According to r2SCAN meta-GGA, the (0001) face of Ti4ON (P-3m1) has an E_surf of 1.78 J m⁻².
According to r2SCAN meta-GGA, SnTlSbO6 (P4_2nm) has an E_f of -1.43 eV/atom.
At the r2SCAN+rVV10 shifted to the HSE06 gap level, NpRbCl6 (P-31c) shows a long-wavelength refractive index of 1.79, an electronic part of the relative permittivity (ε_el) of 3.21, an optical constant n at 589 nm of 1.86, an optical anisotropy Δn in the long-wavelength limit of 0.023, a refractive-index anisotropy at 589 nm of 0.033 and a direct-transition absorption onset at α = 1 × 10⁴ cm⁻¹ of 2.76 eV.
At the r2SCAN+rVV10 level, Y2GeCl2 (R-3m) shows an in-plane (ab) electron effective mass of 0.25 m₀ and an electron effective mass along c of 4.8 m₀.
At the DFT (PBEsol) level, TiV2Si2C5 (P3m1) (+1% (0001) biaxial strain) shows a strain energy of 2.617 meV/atom and a mean biaxial stress (tension positive) of 3.835 GPa.
According to r2SCAN+U, MoMn2O6 (P-1) has an E_f of -1.97 eV/atom.
At the r2SCAN+rVV10 level, an Al(111) (Fm-3m)/La2O2S(01-11) (P-3m1) junction shows a shortest nearest-neighbour distance across the interface of 1.85 Å and an interface dipole potential of 1.62 eV.
At the HSE06 hybrid DFT level, Ba3Si6O9N4 (P3) shows a calculated minimum direct band gap of 6.33 eV and a bandgap calculated with spin–orbit coupling (SOC) of 6.05 eV.
At the r2SCAN meta-GGA level, IrPSe (Pca2_1) (calculated at 300 K) shows a phonon frequency below which 50% of the heat is carried of 84 cm⁻¹ and a phonon frequency below which 90% of the heat is carried of 141 cm⁻¹.
At the PBEsol+DMFT level, HgPdLa2Sb2O2 (P-4m2) shows a maximum PM-phase persistent d-shell moment of 0.020 Bohr magnetons, a largest instantaneous d-electron local moment of 0.653 Bohr magnetons and a QP mass enhancement of 1.013.
At the r2SCAN meta-GGA level, CsLiNpO3 (Cmcm) shows a hole effective density of states (Nv) at room temperature of 8.2e+20 cm⁻³, a separation of the two highest valence bands in the VBM spin channel of 0.00 eV and a magnitude of the VBM offset between spin channels of 2.35 eV.
At the r2SCAN meta-GGA level, Pt3VTa2 (Pmma) shows a Ta 5d PDOS at E_F (states/eV/Ta atom) of 0.56, a V 3d PDOS at E_F (states/eV/V atom) of 0.73 and a Pt 5d PDOS at E_F (states/eV/Pt atom) of 0.27.
According to r2SCAN meta-GGA, Ni5RuPt6 (Immm) has a g(E_F) of 0.94 per eV per atom.
According to r2SCAN meta-GGA, chalcopyrite zinc silicon diphosphide (I-42d) has a specific isochoric heat capacity c_v at T = 298 K of 0.535 J/g·K.
At the r2SCAN meta-GGA level, IrIn6O12 (R-3) shows a volume of 12.3 Å³/atom.
At the r2SCAN+rVV10 shifted to the HSE06 gap level, Rb2SiSe4 (C2/m) shows a calculated optical absorption onset relative to E_g of 0.45 eV, a direct-transition absorption onset at α = 10 × 10⁴ cm⁻¹ of 3.29 eV, a direct absorption coefficient at 589 nm of 0.00 per μm and a η_max of an ideal 0.5 μm thick solar cell (direct transitions only) of 4.4 %.